Computed values

r2SCAN gives CuRu3O12 (space group R3c) a site moments (Cu) of -0.18 μB and a site moments (Ru) of 0.15 μB.

r²SCAN+rVV10 gives AmI₃ (space group Cmcm) a site moments (Am) of 6.15 μB.

r²SCAN+U predicts that Na₃WF₇ (space group Cm) has a site moments (W) of 0.98 μB.

r²SCAN+rVV10 predicts that C₂₄H₂₆CuO₄ (space group P-1) has a site moments (Cu) of 0.64 μB.

r2SCAN gives Mn3FeN4 (space group I-42m) a site moments (Fe) of -2.85 μB and a site moments (N) of -0.13 μB.

r²SCAN+rVV10 predicts that CsMnPuS₃ (space group Cmcm) has a site moments (Mn) of 4.04 μB and a site moments (Pu) of -4.60 μB.

r2SCAN predicts that Fe₂NiGa (space group P4/mmm) has a site moments (Fe) of 2.77 μB, a site moments (Ni) of 0.39 μB and a site moments (Ga) of -0.10 μB.

r²SCAN+rVV10 gives La₃CSb (space group P6₃/mmc) a site moments (La) of 0.08 μB and a site moments (C) of -0.05 μB.

r2SCAN gives Sc₆InBi (space group P4/mmm) a site moments (In) of -0.06 μB and a site moments (Bi) of -0.05 μB.

r²SCAN+U predicts that K4Ce3VO8 (space group R-3m) has a site moments (Ce) of 0.65 μB and a site moments (V) of 2.35 μB.

r2SCAN predicts that Ni₈Pd₂Cu (space group P-1) has a site moments (Pd) of 0.23 μB.

r2SCAN gives ScZrNi₁₀ (space group Pmmm) a site moments (Sc) of -0.10 μB and a site moments (Zr) of -0.10 μB.